Q: What does HSE12 give for CaAgGa2Ge in I4mm?
A: The computed band gap E_g is 0.00 eV.